{"formula": "Ca6GeSi2", "sg": "Immm, no. 71", "xc": "r2SCAN", "Ca 3d projected DOS at the Fermi level (states/eV per Ca atom)": 0.12, "Ge 4s projected DOS at the Fermi level (states/eV per Ge atom)": 0.021, "Ge 4p projected DOS at the Fermi level (states/eV per Ge atom)": 0.16, "Si 3p projected DOS at the Fermi level (states/eV per Si atom)": 0.11}
{"formula": "Bi2GeS4", "sg": "R-3m, no. 166", "case": "n-type conduction", "xc": "r2SCAN + spin-orbit coupling", "remark": "The undoped crystal's own electrons and holes change the coefficient by 10 μV/K or more up to 10¹⁸ per cm³ at 600 K and up to 10¹⁹ at 900 K, and the second set's often at heavier doping and lower temperature too. Those values hang on the gap, and on giving electrons and holes the same relaxation time. r2SCAN usually makes a gap too narrow. HSE06 gives these bands a gap of 0.73 eV", "thermopower at 900 K for a doping level of 1e+19 cm⁻³ [uV/K]": -182, "thermopower at 900 K for a doping level of 1e+20 cm⁻³ [uV/K]": -160}
{"formula": "barium pentatitanate", "sg": "P2_1/c, no. 14", "case": "holes", "xc": "HSE06", "thermopower at 300 K for a doping level of 1e+18 cm⁻³ [uV/K]": 632, "thermopower at 300 K for a doping level of 1e+19 cm⁻³ [uV/K]": 435, "thermopower at 300 K for a doping level of 1e+20 cm⁻³ [uV/K]": 243}
{"formula": "P-3m1 CaMg2As2(10-11)/Pm-3m BaSnO3(100) interface, fit 2", "xc": "r2SCAN+rVV10", "separation work [J/m2]": 1.76, "shortest interatomic distance across the interface [angstrom]": 2.02, "interface dipole [eV]": -0.294}
{"formula": "ErPdSb", "sg": "F-43m, no. 216", "case": "n-type conduction", "xc": "r2SCAN + spin-orbit coupling", "remark": "The undoped crystal's own electrons and holes change the coefficient by 10 μV/K or more up to 10¹⁸ per cm³ at 300 K, up to 10²⁰ at 600 K and up to 10²⁰ at 900 K, and the second set's often at heavier doping and lower temperature too. Those values, of which some even have their sign reversed, hang on the gap, and on giving electrons and holes the same relaxation time. In the DFT code and without spin-orbit coupling, HSE06 gives these bands a gap of 0.43 eV", "thermopower at 300 K for a doping level of 1e+18 cm⁻³ [uV/K]": -330, "thermopower at 300 K for a doping level of 1e+19 cm⁻³ [uV/K]": -391, "thermopower at 300 K for a doping level of 1e+20 cm⁻³ [uV/K]": -201, "thermopower at 300 K for a doping level of 1e+21 cm⁻³ [uV/K]": -52}
{"formula": "Ba2(H2PO3)2(C2O4)", "sg": "C2/c", "xc": "r2SCAN+rVV10", "energy above the convex hull [meV/atom]": 148, "E_coh per atom [eV per atom]": 5.21, "density [g/cm3]": 3.57}
{"formula": "Zr4CuGa3", "sg": "Pmm2", "xc": "r2SCAN", "bulk modulus B_0 [GPa]": 123}
{"formula": "Zn2Si2PAs3", "sg": "C2, no. 5", "case": "under biaxial strain of +3% in the (001) plane, other dimensions fixed", "xc": "r2SCAN", "ε_s": 13.1}